First-principles data

Q: What does DFT-r2SCAN give for NiPS (Pmn2₁, orthorhombic)?
A: The plasma frequency is 3.43 eV, the root-mean-square Fermi velocity is 3.69 ×10⁵ m/s, the λ × ρ0 is 17.1 ×10⁻¹⁶ Ω m², the minimum plasma frequency is 3.15 eV, the maximum plasma energy ħω_p is 3.58 eV and the ρ × λ (best axis) is 15.5 ×10⁻¹⁶ Ω m².

Task: estimate the DFT-r2SCAN result for Sc4Sb2PSe (P2/m).
Answer: plasma frequency 3.55 eV, root-mean-square Fermi velocity 6.04 ×10⁵ m/s, λ × ρ0 23.8 ×10⁻¹⁶ Ω m², minimum plasma frequency 3.36 eV, maximum plasma energy ħω_p 3.68 eV and ρ × λ (best axis) 22.8 ×10⁻¹⁶ Ω m²

Q: What does DFT-r2SCAN give for VCrB3 (Cmcm)?
A: The dNN(B–B) is 1.71 angstrom, the dNN(Cr–B) is 2.14 angstrom and the dNN(V–B) is 2.27 angstrom.

Task: estimate the r2SCAN+rVV10 result for the Mg(101̄1)/TiGe₂(111) interface.
Answer: work of separation per unit area 1.66 J m⁻², shortest interatomic distance across the interface 2.51 angstrom and ΔΦ (Mg relative to TiGe₂) -0.566 eV

Q: What does DD-RSH-CAM give for CaCO3 (P-1)?
A: The theoretical DD-RSH-CAM direct–fundamental gap difference Eg,dir − Eg is 0.20 eV.

Task: estimate the r2SCAN+U shifted to the HSE06 gap result for Ca₂NiPaO₆ (C2/m, monoclinic).
Answer: refractive index at 589 nm for light polarized almost perpendicular to the bc plane 2.15, index of refraction along b at a wavelength of 589 nm 2.40 and n at 589 nm along the indicatrix axis 7° from the crystallographic c axis 2.44

Q: What does DFT-r2SCAN give for ordered CuIn₀.₅Al₀.₅S₂(102) (I4̄, tetragonal) (S termination above Cu₂InAlS₃, from the bulk band edges)?
A: The E_vac − E_VBM is 5.46 eV.

Task: estimate the DFT-HSE06 result for In₅SnAs₃Te (P1, triclinic).
Answer: theoretical energy gap 0.30 eV

Task: estimate the r2SCAN+D3(BJ) result for VS₃ (P1̄, triclinic).
Answer: E_form -0.87 eV atom⁻¹

Q: What does r2SCAN with HSE06 band edges give for a missing sulfur atom (v_S) in SrGaAlS₄ (P4/nbm, tetragonal) (remark: further charges may be stable)?
A: The trap level Et − Ev (2+/0) is 1.56 eV and the trap depth Ec − Et (2+/0) is 2.19 eV.

Q: What does r2SCAN+rVV10 give for the Zr₅Al₃C(101̄0)/Pb₂O₃(101̄) interface (remark: this method failed a lab check: work of separation)?
A: The work of separation per unit area is 4.54 J m⁻².

Q: What does r2SCAN+rVV10 give for the cubic ZnS(100)/Bi₂TeO₆(010) interface?
A: The work of separation per unit area is 1.64 J m⁻², the shortest interatomic distance across the interface is 2.00 angstrom and the potential step due to the interface dipole is 1.57 eV.

Q: What does DFT-r2SCAN give for Y₅Sn₃Ge (P6₃/mcm, hexagonal)?
A: The CIE 1976 lightness is 76, the CIELAB red-green coordinate a* is 0.00, the b* is 4 and the C*ab is 4.

Q: What does PET-OMat-S (machine-learned potential) give for Ti₆CSe₂ (C2/m, monoclinic)?
A: The atomic volume is 15.0 Å^3/atom.

Q: What does DFT-r2SCAN give for a neutral missing copper atom (v_Cu) in CuAuSn (I4/mmm, tetragonal) (Cu-rich)?
A: The E_f (unrelaxed) is 0.15 eV and the change in net magnetic moment is 0.0 μB.

Task: estimate the DFT-r2SCAN result for V6AlGe (Pm-3).
Answer: CIE 1976 lightness 82, CIELAB red-green coordinate a* 1, b* 2 and C*ab 2